Sb4Te3Se3 in Cm by HSE06 -> calculated monolayer band gap 0.99 eV